Calculated properties

Formula; Space group; Case; Method; Remark; Result
hexagonal BiAgCa; #186; hole transport; HSE06 + SOC; -; "(S²σ/τ)_max at T = 300 K 0.80 ×10¹⁰ W/(m K² s); (S²σ/τ)_max at T = 600 K 2.6 ×10¹⁰ W/(m K² s); (S²σ/τ)_max at T = 900 K 5.7 ×10¹⁰ W/(m K² s)"
triclinic Ta10Sr17S42; #1; -; r²SCAN+rVV10 shifted to the HSE06 gap; -; "calculated absorption onset relative to the band gap 0.06 eV; lowest photon energy with direct absorption coefficient α_dir ≥ 10 μm⁻¹ 3.05 eV; absorption coefficient at 589 nm from direct transitions 0.00 per μm; photovoltaic efficiency limit of a 0.5 μm film from direct optical transitions 7.5 %"
tetragonal MgCaGe; #129; -; PET-OMat-S (machine-learned potential); -; "Voigt–Reuss–Hill shear modulus 31.89 GPa; isotropic Young's modulus in the Voigt–Reuss–Hill (VRH) scheme 76.76 GPa; elastic constant C11 91.76 GPa; elastic constant C12 10.27 GPa; elastic constant C13 27.17 GPa; elastic constant C33 75.57 GPa"
hexagonal Ga3Co2Ti3; #189; -; LDA; -; cell volume per atom 13.6 Å^3/atom
monoclinic V2Nb2SrO11; #8; -; r²SCAN + SOC; -; "spin splitting ΔEVB 0.00 meV; energy separation of the spin-split conduction bands 3 meV; coefficient α of the linear-in-k spin splitting in the conduction band 0.13 eV Å"
tetragonal RuNb2B2; #128; -; HSE06; -; enthalpy of formation -0.78 eV per atom
La4MnOSe6; P63mc; -; r²SCAN; -; "mean Bader effective charge QB of La 1.91 e; mean Bader effective charge QB of Mn 1.12 e; mean Bader effective charge QB of O -1.38 e; mean Bader effective charge QB of Se -1.23 e"
monoclinic TlSeO2F; #11; -; HSE06+BSE; -; "electron–hole binding energy of the lowest direct excitonic state 1.501 eV; spectral position of the lowest-energy bright exciton 3.069 eV; refractive index at 589 nm including excitonic effects 1.996"
tetragonal TaAgO3; -; conduction-band electrons; r²SCAN + SOC; -; "Seebeck coefficient S at T = 900 K and doping concentration 1e+18 cm⁻³ -718 uV/K; Seebeck coefficient S at T = 900 K and doping concentration 1e+19 cm⁻³ -520 uV/K; Seebeck coefficient S at T = 900 K and doping concentration 1e+20 cm⁻³ -324 uV/K; Seebeck coefficient S at T = 900 K and doping concentration 1e+21 cm⁻³ -141 uV/K"
hexagonal Ti4N2PSb; #187; -; HSE06; -; electronic DOS in a window of about ±0.4 eV centered on the Fermi energy 0.406 states/eV per atom
rhombohedral Pd2Lu2Li2SiGe; #160; 1/1 superlattice; DD-PBE0; -; calculated band gap Eg 0.56 eV
Mn3PtN; P-4m2; neutral Pt-on-Mn antisite (site 2 of 2), 40-atom cell, from the pure elements; PBEsol; -; defect formation energy 1.26 eV
brownmillerite In2Sr2O5; #46; O-site vacancy, Wyckoff position 8c at (0.02, 0.74, 0.24), growth conditions giving the defect its lowest formation energy; r²SCAN with HSE06 band edges; -; formation energy E_f of the defect with charge +2 for a Fermi level at the top of the valence band -2.51 eV
Ru (10-10)/Ti5Se4 (110) stack; -; -; r²SCAN+rVV10; -; "separation work 2.68 J/m2; d_min (film–substrate) 2.44 Å; ΔΦ (Ru relative to Ti5Se4) 1.22 eV"
triclinic ordered Hf0.75Ti0.25O2; #2; -; r²SCAN; -; enthalpy of formation -3.65 eV per atom
Mg3CdTe4; P-43m; Cd vacancy, in the growth that favours it most; r²SCAN+rVV10 with HSE06 band edges; -; E_form (EF at midgap) 1.51 eV
amorphous Hf16.67O66.67Si16.67; -; O-site Cl; HSE06; "this method failed its lab check; a learned potential made the glass; the carrier often lies away from the defect"; "standard deviation over sites of the 0/-1 transition level above the valence band edge 0.60 eV; standard deviation over sites of the +1/-1 transition level above the valence band edge 0.40 eV"
Sr2IrRuFe2Pb4; C222; -; r²SCAN; doubtful; cell volume per atom 24.1 Å^3/atom
cubic Sn6Rh7Sc4; #229; -; r²SCAN; -; "ωp 2.79 eV; vF,rms 3.48 ×10⁵ m/s; ρλ 23.4 ×10⁻¹⁶ Ω m²"
rhombohedral VTe2; #166; -; r²SCAN+rVV10; -; "ωp 0.61 eV; vF,rms 1.57 ×10⁵ m/s; ρλ 229 ×10⁻¹⁶ Ω m²; lowest Drude plasma frequency 0.52 eV; maximum plasma energy ħω_p 0.75 eV; resistivity scaling figure of merit ρλ for the best axis 194 ×10⁻¹⁶ Ω m²"
tetragonal SnSrLi2Se4; #121; -; B3PW91; -; cell volume per atom 26.0 Å^3/atom
rhombohedral BaLi4As2; #166; -; GW (G₀W₀@PBEsol); -; calculated minimum vertical band gap 1.781 eV
NbC (100)/HoAuSn (110) stack; -; -; r²SCAN+rVV10; this method failed a lab check: work of separation; separation work 1.86 J/m2
tetragonal HgNa2Te2; #139; -; HSE06; -; enthalpy of formation -0.70 eV per atom
orthorhombic Au4Ba3Sb4; #71; -; r²SCAN+rVV10; -; "unscreened Drude plasma energy 3.20 eV; lowest principal unscreened plasma frequency 2.14 eV; first (lowest) plasmon energy 11.07 eV; solar absorptance αs (opaque) 52 %; daylight transmission at 10 nm thickness 36 %; hyperbolic window width 0.00 eV"
MgMnGe; P4/nmm; -; r²SCAN; -; "coefficient of thermal expansion (CTE) in the a direction at 300 K 16.6 ppm/°C; coefficient of linear thermal expansion (CLTE) parallel to b at 300 K 16.6 ppm/°C; lattice thermal expansion coefficient (1/c)(dc/dT) at 300 K 16.2 ppm/°C"
SrO2; Pnma; -; r²SCAN; -; "mean Bader basin volume V_Bader of Sr 16.8 Å³; mean Bader basin volume V_Bader of O 14.4 Å³"
NaGdCoWO6; P21; -; HSE06; -; "largest site-resolved magnetic moment 6.87 μB; saturation magnetisation μ_0M_s 0.00 T; energy by which FM order is favored over the best competing order -2 meV per magnetic atom"
tetragonal Sn6YLa; #123; -; r²SCAN; -; "number of electrons in occupied 5d states per La atom 2.4; EF-referenced center of mass of the occupied La 5d partial DOS -3.04 eV; number of electrons in occupied 4f states per La atom 0.2; EF-referenced center of mass of the occupied La 4f partial DOS -1.21 eV; number of electrons in occupied 4d states per Y atom 2.2; EF-referenced center of mass of the occupied Y 4d partial DOS -2.89 eV"
amorphous Ta68Hf32 oxide; -; -; r²SCAN+rVV10; "a learned potential made the glass; this method failed its lab check; its conductivities tend to be low"; "AF thermal conductivity at 300 K 0.657 W m⁻¹ K⁻¹; 300 K thermal diffusivity 0.296 mm²/s"
Y4Co4Ga; C2/m; (001) surface, ending in half a plane of Ga over Co; r²SCAN; -; scalar surface stress ½ Tr f (positive if tensile) 1.3 N/m
VCrCo2; P4/mmm; -; r²SCAN; -; "Curie transition temperature 838 K; T_MFA 1070 K; Curie–Weiss temperature 1070 K; magnon energy bandwidth 478 meV"